Simulation summary

Within r2SCAN, the (1 1 0) facet of cubic HfZrMoZn in F-43m, #216 (slab thickness = 4.7 Å) is found to have an E_vac − EF of 4.09 eV.
The (02-27) facet of rhombohedral Fe6Zn in R-3m, #166 was studied in r2SCAN, where its E_vac − EF equals 3.77 eV.
The (111) surface of Y3AlN in Pm-3m (ending in N over Y3Al) was studied in r2SCAN, where its E_vac − EF equals 4.20 eV.
Within r2SCAN, the (106) surface of Ti8PdZn3 in P4/mmm (ending in Ti8PdZn3 over Ti8PdZn3) is found to have an E_vac − EF of 4.34 eV.
The (001) surface of Ca2Pt2Al in C2/c (ending in Ca over 2 Pt) was studied in r2SCAN, where its E_vac − EF equals 2.48 eV.
Within r2SCAN+rVV10, the (1 1 0) facet of tetragonal RuPt in P4/mmm, #123 (slab thickness = 9.5 Å) is found to have an E_vac − EF of 5.39 eV.
The (11-20) facet of hexagonal ordered Zr0.5Ti0.5B2 in P6/mmm, #191 (slab thickness = 7.7 Å) was studied in r2SCAN, where its E_vac − EF equals 4.21 eV.
The (100) surface of Y2Ni2Cu3 in C2/m (8.8 Å film) was studied in HISS, where its E_vac − EF equals 2.97 eV.
The (2 1 1) facet of tetragonal TmMn4Si2 in P42/mnm, #136 was studied in r2SCAN, where its E_vac − EF equals 4.10 eV.
The (10-10) facet of trigonal Co2Ga2Ge in P-3m1, #164 (top layer Ge, then CoGa) was studied in r2SCAN, where its E_vac − EF equals 4.60 eV.
The (1 1 0) facet of tetragonal BaAg2Sb2 in P4/nmm, #129 (slab thickness = 4.8 Å) was studied in PBEsol, where its E_vac − EF equals 3.87 eV.
The (10-14) facet of rhombohedral MgTi4Co5 in R-3m, #166 was studied in r2SCAN, where its E_vac − EF equals 3.62 eV.